| Formula | Symmetry | System | Method | Remark | Result |
|---|---|---|---|---|---|
| TiV3Te8 | R-3m | - | r²SCAN+rVV10 | - | density 6.27 g/cm³ |
| monoclinic AsCl6CoRb | C2 | - | DFT-HSE06 | - | calculated least direct gap 3.73 eV |
| Hg2Cd3SeS4 | I-4m2 | Cd migration by the interstitial mechanism, charge: 2, path: the easiest | r²SCAN+rVV10 on a learned potential's paths | - | migration barrier 0.36 eV |
| AuGe2Se2 | C2/m | - | r²SCAN+rVV10 | elastically unstable | elastic constant (C46) 2.1 GPa |
| trigonal AcO6ScTe | P312 | - | PBEsol+D3(BJ) | - | hole mass (harmonic mean over directions) 1.667 m_e; shear modulus (Hill average) 52.09 GPa; Young's modulus (Hill average) 137.8 GPa; elastic constant C11 229.0 GPa; elastic constant C12 116.9 GPa |
| I-42d CuInS2(110) on F-43m CuCl(110) | - | - | r²SCAN+rVV10 with HSE06 band edges | this method missed its lab check | valence offset (film less substrate) 0.00 eV; conduction offset (film less substrate) -1.18 eV |
| TiAl7 | P4/mmm | spin-orbit: if heavy | r²SCAN with the coupling to phonons | - | Sommerfeld coefficient γ in r2SCAN, with any correction for spin-orbit coupling 17.74 mJ/(mol K²) |
| w-BN | P63mc | holes | HSE06 + spin-orbit coupling | - | Seebeck coefficient at 300 K (doping 1e+18 per cm³) 541 μV/K; Seebeck coefficient at 300 K (doping 1e+19 per cm³) 344 μV/K; Seebeck coefficient at 300 K (doping 1e+20 per cm³) 161 μV/K; Seebeck coefficient at 300 K (doping 1e+21 per cm³) 43 μV/K |